Formula  Space group  Theory  Remark  Total magnetic moment [μB per formula unit]
LuAl  Cmcm, no. 63  r²SCAN+rVV10  -  0.35
Ti3V2O9  C2/c, no. 15  r²SCAN+U  -  0.00
CsNbCl6  C2/c, no. 15  HSEsol  -  0.00
HfV3O8  P-4m2, no. 115  DFT-PBE  another spin order may be lower  3.0
AgVF6  R-3  r²SCAN+U  -  0.00
CsCrSnS4  Pm, no. 6  r²SCAN+rVV10  -  0.00
Mg2Ni3O5  Immm, no. 71  r²SCAN+U  -  0.00
wolframite-type MgWO4  P2/c, no. 13  r²SCAN+rVV10  -  0.00
Li6FeO4  P4_2/nmc, no. 137  r²SCAN+U  -  4.00
RbNa(O2)2  P-1, no. 2  DFT-r2SCAN  -  2.00
Ta2Ir5Mn  Amm2  DFT-PBEsol  another spin order may be lower  2.15
B2TeS2  P2/m  r²SCAN+rVV10  -  0.00